[DFT (r2SCAN)] tetragonal WNi6Zn (P4/mmm): lowest optical phonon at the zone centre (negative if imaginary) = 136.0 cm⁻¹
[DFT-PBEsol] hexagonal CuIn (P63/mmc): lowest optical phonon at the zone centre (negative if imaginary) = 106.2 cm⁻¹
[DFT (r2SCAN)] rhombohedral BaSrTe2 (R-3m): lowest optical phonon at the zone centre (negative if imaginary) = 78.18 cm⁻¹, mean lattice thermal conductivity at 300 K = 6.211 W/(m K), lattice thermal conductivity across the c axis at 300 K = 6.157 W/(m K), lattice thermal conductivity along the c axis at 300 K = 6.317 W/(m K), mean lattice thermal conductivity at 300 K with a single isotope of each element = 6.414 W/(m K)
[PET-OMat-S (machine-learned potential)] SrCo3Ga2 (P6/mmm), on the lattice of SrIr3Ga2: lowest optical phonon at the zone centre (negative if imaginary) = -38.76 cm⁻¹
[DFT (r2SCAN)] tetragonal ScNb2Zn (P4/mmm): lowest optical phonon at the zone centre (negative if imaginary) = 140.1 cm⁻¹
[DFT-PBEsol] tetragonal SrZn4Si3 (P4/mmm): lowest optical phonon at the zone centre (negative if imaginary) = 31.47 cm⁻¹
[DFT-PBEsol] Cu2InGaTe4 (I-42m): lowest optical phonon at the zone centre (negative if imaginary) = 48.08 cm⁻¹
[hybrid DFT (HSE06)] NbSi3CGe3 (Pmm2): lowest optical phonon at the zone centre (negative if imaginary) = 78.95 cm⁻¹
[DFT-PBEsol] orthorhombic magnesium titanium trioxide (Cmcm), fixed MgSiO3 cell: lowest optical phonon at the zone centre (negative if imaginary) = 44.88 cm⁻¹
[SevenNet-0 (machine-learned potential)] tetragonal LiLa2CuO2S2 (P-4m2): lowest optical phonon at the zone centre (negative if imaginary) = 61.92 cm⁻¹
[DFT (r2SCAN)] Pt2AuCu (P4/mmm): lowest optical phonon at the zone centre (negative if imaginary) = 95.39 cm⁻¹
[DFT-PBEsol] MgNb2Si2 (P4/mbm): lowest optical phonon at the zone centre (negative if imaginary) = 115.5 cm⁻¹, resistivity from phonons at 300 K (in the basal plane) = 51.38 μΩ cm, resistivity from phonons at 300 K (along c) = 16.94 μΩ cm, electron-phonon coupling constant λ = 0.366, electrons' mean free path at 300 K = 5.668 nm
[PET-OMat-S (machine-learned potential)] TiSiC2 (P63mc): lowest optical phonon at the zone centre (negative if imaginary) = 102.4 cm⁻¹
[vdW-DF] cubic AgSn2 (Fm-3m), biaxial ε_∥ = -1.6%, (111) plane: lowest optical phonon at the zone centre (negative if imaginary) = 64.70 cm⁻¹
[DFT-PBEsol] orthorhombic tridymite (silicon(IV) oxide) (C2221), 3 GPa: lowest optical phonon at the zone centre (negative if imaginary) = 56.09 cm⁻¹
[hybrid DFT (HSE06)] ilmenite-type nickel titanium trioxide, [0001] axis strained uniaxially by -0.5% (remark: not the ground state): lowest optical phonon at the zone centre (negative if imaginary) = 192.4 cm⁻¹